Simulation summary

According to rev-vdW-DF2, LuOCl (lutetium oxychloride) [P4/nmm, no. 129] has a cell volume of 95.88 Å³ and a number of atoms in the cell of 6.
According to r2SCAN+U+rVV10, Rb2CuCl3F [Amm2, no. 38] has a cell volume of 384.2 Å³ and a number of formula units Z of 2.
At the PET-OMat-S+D3(BJ) (machine-learned potential) level, InGa2AlTe4 [P3m1] shows a cell volume of 499.5 Å³, a number of formula units Z of 2 and a volume per atom of 31.22 Å³.
At the r2SCAN+U level, TiRuO4 [I41md] shows a cell volume (24 atoms) of 253.4 Å³.
According to PET-MAD-S 1.6 (machine-learned potential), Y2TeS [P63/mmc, no. 194] has a cell volume of 199.7 Å³, a number of formula units Z of 2 and a volume per atom of 24.96 Å³.
According to r2SCAN, Na2Cd3SnO6 [C2/m] has a cell volume of 299.5 Å³, a number of formula units Z of 2 and a volume per atom of 12.48 Å³.
At the PET-OMat-S (machine-learned potential) level, TaWMo [Fmm2, no. 42] shows a cell volume of 199.7 Å³ and a number of formula units Z of 4.
According to PBEsol, ZnHg3Se2Te2 [Cmm2] has a cell volume of 479.4 Å³ and a number of atoms in the cell of 16.
According to SevenNet-l3i5 (machine-learned potential), Ba7Bi3O2 [I4/mmm, no. 139] has a cell volume of 899.6 Å³ and a number of atoms in the cell of 24.
According to PET-OMAD-S (machine-learned potential), HfNbC2 [P-6m2, no. 187] has a cell volume of 48.14 Å³, a number of atoms in the cell of 4 and a volume per atom of 12.04 Å³.
According to MACE-MPA-0 (machine-learned potential), Ag2InGaSeTe3 [P1, no. 1] has a cell volume of 254.5 Å³ and a number of formula units Z of 1.
According to MACE-MPA-0 (machine-learned potential), LaAuGe [P63/mmc, no. 194] has a cell volume (6 atoms) of 147.7 Å³ and a volume per atom of 24.62 Å³.
According to r2SCAN, Cu3NbSe3S [R3m, no. 160] has a cell volume (hexagonal axes) of 531.8 Å³ and a number of formula units Z of 3.
At the PBEsol level, HfAg2In [Fm-3m, no. 225] shows a cell volume of 297.2 Å³ and a number of atoms in the cell of 16.
According to r2SCAN+rVV10, TlPt2S3 [P-3m1, no. 164] has a cell volume of 256.1 Å³ and a number of atoms in the cell of 12.
At the rigid-ion Morse (force field) level, CaTiGe2O7 [C2] shows a cell volume (Z = 2) of 278.4 Å³.
According to r2SCAN, Ti4SiC2 [Cmcm, no. 63] has a cell volume of 355.6 Å³ and a number of formula units Z of 4.
According to r2SCAN, K3Pd8Hg [Cm, no. 8] has a cell volume of 478.3 Å³, a number of atoms in the cell of 24 and a volume per atom of 19.93 Å³.
According to r2SCAN, CuBTe2 [I-42d] has a cell volume of 349.6 Å³, a number of atoms in the cell of 16 and a volume per atom of 21.85 Å³.
At the r2SCAN+rVV10 level, In2SbP [P-4m2] shows a cell volume of 119.3 Å³, a number of atoms in the cell of 4 and a volume per atom of 29.83 Å³.
According to r2SCAN, Ba2YAlO5 [Imma] has a cell volume (Z = 4) of 581.0 Å³ and a volume per atom of 16.14 Å³.
At the HSE06 level, Li2SnF6 (lithium hexafluorostannate) [P321, no. 150] shows a cell volume (27 atoms) of 315.2 Å³ and a volume per atom of 11.67 Å³.
According to r2SCAN, Hf5TiRu4 [P4/mmm, no. 123] has a cell volume of 174.4 Å³ and a number of formula units Z of 1.
At the r2SCAN+rVV10 level, TaNbIr4Al6 [I4/mmm, no. 139] shows a cell volume of 344.9 Å³ and a number of formula units Z of 2.